Simulation summary

[r2SCAN meta-GGA] IrSb2 in P2_1/c, absolute temperature 300 K: κ_lat (a axis) = 18 W/mK, b-axis lattice thermal conductivity = 19 W/mK, c-axis lattice thermal conductivity = 20 W/mK
[r²SCAN+U] Fe2InSnO6 in P1, absolute temperature 300 K: κ_lat (a axis) = 8.0 W/mK, b-axis lattice thermal conductivity = 8.5 W/mK, c-axis lattice thermal conductivity = 8.0 W/mK
[r²SCAN+U] Li3MnO4 in Pmn21, at 300 K: phonon thermal conductivity = 15 W/mK, isotopically pure lattice thermal conductivity = 15 W/mK, κ_L at 100 nm grain size = 10 W/mK, thermal diffusivity of the lattice = 5.3 mm²/s, ρc_v = 2.86 MJ/(m³ K), heat-capacity-weighted anharmonic linewidth-to-frequency ratio in percent = 1.3
[r²SCAN+rVV10] BaSeS2 in P-42_1m, absolute temperature 300 K: κ_lat (a axis) = 2.2 W/mK, b-axis lattice thermal conductivity = 2.2 W/mK, c-axis lattice thermal conductivity = 2.1 W/mK
[r²SCAN+rVV10] Ba2GdCl7 in P21/c, at 300 K: phonon thermal conductivity = 0.66 W/mK, isotopically pure lattice thermal conductivity = 0.66 W/mK, κ_L at 100 nm grain size = 0.59 W/mK, thermal diffusivity of the lattice = 0.46 mm²/s, ρc_v = 1.43 MJ/(m³ K), heat-capacity-weighted anharmonic linewidth-to-frequency ratio in percent = 5.8
[r²SCAN+U] Ti2VO4 in Fdd2, absolute temperature 600 K: κ_lat (a axis) = 4.8 W/mK, b-axis lattice thermal conductivity = 4.1 W/mK, c-axis lattice thermal conductivity = 6.2 W/mK
[r2SCAN meta-GGA] SrAl2(PO4)2F2 in P2_12_12_1, absolute temperature 600 K: phonon thermal conductivity = 2.0 W/mK, isotopically pure lattice thermal conductivity = 2.0 W/mK, κ_L at 100 nm grain size = 1.9 W/mK, thermal diffusivity of the lattice = 0.62 mm²/s, ρc_v = 3.14 MJ/(m³ K), heat-capacity-weighted anharmonic linewidth-to-frequency ratio in percent = 3.1
[r2SCAN meta-GGA] InAlP2 in P-4m2, absolute temperature 300 K: phonon thermal conductivity = 38 W/mK, isotopically pure lattice thermal conductivity = 38 W/mK, κ_L at 100 nm grain size = 14 W/mK, thermal diffusivity of the lattice = 24 mm²/s, ρc_v = 1.56 MJ/(m³ K), heat-capacity-weighted anharmonic linewidth-to-frequency ratio in percent = 0.54